Computed values

With DFT (r2SCAN), we obtain for SnZn3Mg2 (space group No. 194) a real part of the dielectric constant at a wavelength of 633 nm of -19 and an imaginary dielectric function ε2(633 nm) of 37.